Calculated properties

compound & space group & method & result \\
\hline
Cu3Au-type Ag$_{3}$Au & - & GGA-PBE & volume of the conventional unit cell 71.17 Å³; number of formula units Z 1; volume per atom 17.79 Å³ \\
Rb4Si5O12 & P42/n & r²SCAN & conventional cell volume 702.2 Å³; number of atoms in the cell 42 \\
LaMn$_{4}$Am$_{3}$O$_{12}$ & Pm, no. 6 & r2SCAN+U & cell volume 241.4 Å³; number of atoms in the cell 20 \\
PuB$_{2}$O$_{6}$ & C2/c, no. 15 & r2SCAN+rVV10 & unit cell volume (36 atoms) 445.7 Å³ \\
cubic silicon nitride & - & vdW-DF & conventional cell volume (56 atoms) 485.8 Å³; volume per atom 8.675 Å³ \\
Cs$_{2}$Si$_{2}$Te$_{2}$Se$_{3}$ & P2$_{1}$3, no. 198 & r2SCAN+rVV10 & cell volume 2802 Å³; number of formula units Z 8 \\
Ag$_{2}$HgSiO$_{4}$ & Fmm2, no. 42 & r²SCAN & volume of the conventional unit cell (Z = 4) 459.8 Å³ \\
Y$_{3}$InAlN$_{5}$ & Imm2, no. 44 & SevenNet-l3i5 (machine-learned potential) & unit cell volume (Z = 2) 268.0 Å³ \\
Tl$_{2}$PtF$_{6}$ & P$\bar{3}$m1, no. 164 & HSE & unit-cell volume (Z = 1) 158.5 Å³ \\
Ba2ThCu2S5 & C2/m & PET-MAD-S 1.6 (machine-learned potential) & cell volume 480.5 Å³; number of formula units Z 2; volume per atom 24.03 Å³ \\
HgS (mercury sulfide) & Pm$\bar{3}$m, no. 221 & HSE & unit cell volume (2 atoms) 40.12 Å³; volume per atom 20.06 Å³ \\
KV2InF10 & Pmma & PBE+U & unit-cell volume (28 atoms) 388.4 Å³; volume per atom 13.87 Å³ \\
NiB$_{32}$As$_{32}$ & P$\bar{4}$3m, no. 215 & r²SCAN & volume of the conventional unit cell (Z = 1) 884.0 Å³ \\
AgInS$_{2}$ (silver indium sulfide) & Pmn2$_{1}$, no. 31 & MS0 & conventional cell volume 202.4 Å³; number of atoms in the cell 8; volume per atom 25.30 Å³ \\
TiSnO4 & P21/c & MACE-MPA-0 (machine-learned potential) & volume of the unit cell (Z = 2) 127.9 Å³ \\
LaAgPt$_{2}$In$_{2}$ & Cccm, no. 66 & r²SCAN & unit cell volume 513.4 Å³; number of formula units Z 4; volume per atom 21.39 Å³ \\
w-BN & P63mc & PET-OMat-S (machine-learned potential) & unit cell volume 23.85 Å³; number of atoms in the cell 4 \\
Ag$_{2}$InAlSeS$_{3}$ & P1, no. 1 & r²SCAN & volume of the conventional unit cell 189.1 Å³; number of atoms in the cell 8; volume per atom 23.64 Å³ \\
CsI4Tl & I-4 & GGA-PBE & unit-cell volume (Z = 2) 663.8 Å³ \\
Pt2AgGa2 & P-3m1 & HSE & volume of the unit cell (Z = 1) 86.14 Å³; volume per atom 17.23 Å³ \\
Cs$_{2}$Rb$_{2}$OBr$_{2}$ & I4/mmm, no. 139 & r2SCAN+rVV10 & unit cell volume (14 atoms) 526.4 Å³ \\
Cs2CdSe2 & Ibam & HSE & unit cell volume (Z = 4) 787.2 Å³; volume per atom 39.36 Å³ \\
Ba$_{6}$ZrO$_{8}$ & Fm$\bar{3}$m, no. 225 & r²SCAN & unit cell volume (60 atoms) 1250 Å³ \\
MgBeZn$_{3}$Se$_{5}$ & Imm2, no. 44 & r²SCAN & unit cell volume 444.2 Å³; number of atoms in the cell 20; volume per atom 22.21 Å³ \\
CrNi$_{8}$ & I4/mmm, no. 139 & PET-OMat-S (machine-learned potential) & conventional cell volume 194.5 Å³; number of atoms in the cell 18; volume per atom 10.81 Å³ \\
Au$_{2}$Ni$_{4}$In$_{2}$BC & I4/mmm, no. 139 & r2SCAN+rVV10 & volume of the unit cell 264.9 Å³; number of formula units Z 2 \\
SrNbNO$_{2}$ & I4cm, no. 108 & r2SCAN0 & volume of the unit cell (20 atoms) 264.9 Å³ \\
Y$_{7}$In$_{3}$N$_{2}$ & Cmmm, no. 65 & GGA-PBEsol & cell volume (24 atoms) 537.8 Å³; volume per atom 22.41 Å³ \\
WScSrBaO5N & Imm2, no. 44 & r²SCAN & unit cell volume (20 atoms) 272.4 Å³ \\
RbAlF4 & P4/mmm & r²SCAN & unit cell volume 83.88 Å³; number of atoms in the cell 6 \\
Pb2TiSnO6 & R3m & MACE-MPA-0 (machine-learned potential) & unit cell volume (hexagonal axes, 30 atoms) 405.9 Å³; volume per atom 13.53 Å³ \\
Y$_{2}$AlGaO$_{6}$ & R3, no. 146 & MACE-MPA-0 (machine-learned potential) & volume of the conventional unit cell (hexagonal axes) 330.0 Å³; number of atoms in the cell 30 \\